Computed values

r2SCAN+rVV10 run on K3La3SnS8 (space group R-3m) finished: quadrupole coupling size (La) = 52.3 MHz, highest NQR line (La) = 11.1 MHz, field gradient Vzz (Sn) = -0.87 ×10²¹ V/m², field gradient's asymmetry (Sn) = 0.00
r2SCAN+rVV10 run on C2H3CuN4S (space group P2_1/c, No. 14) finished: quadrupole coupling size (S) = 37.0 MHz, highest NQR line (S) = 18.7 MHz
DFT (r2SCAN) run on Ge6Lu4Ru7 (space group Im-3m, No. 229) finished: quadrupole coupling size (Ge) = 12.2 MHz, highest NQR line (Ge) = 2.03 MHz
DFT (r2SCAN) run on Ga2OY6 (space group P2_1/c, No. 14) finished: quadrupole coupling size (O) = 0.781 MHz, highest NQR line (O) = 0.222 MHz
DFT (r2SCAN) run on AgCaSi3Sr (space group Fmmm, No. 69) finished: quadrupole coupling size (Ca) = 0.172 MHz, highest NQR line (Ca) = 0.037 MHz, field gradient Vzz (Ag) = 15.3 ×10²¹ V/m², field gradient's asymmetry (Ag) = 0.01
DFT (r2SCAN) run on NbNiTi (space group Ima2, No. 46) finished: quadrupole coupling size (Nb) = 42.7 MHz, highest NQR line (Nb) = 6.69 MHz, field gradient Vzz (Ni) = 0.39 ×10²¹ V/m², field gradient's asymmetry (Ni) = 0.22, quadrupole coupling size (Ni) = 1.51 MHz, highest NQR line (Ni) = 0.762 MHz
DFT (r2SCAN) run on Au4MgSi3Sr2 (space group P-4m2, No. 115) finished: quadrupole coupling size (Mg) = 2.26 MHz, highest NQR line (Mg) = 0.679 MHz
DFT (r2SCAN) run on SrVN2 (space group P21/c) finished: quadrupole coupling size (V) = 8.12 MHz, highest NQR line (V) = 1.57 MHz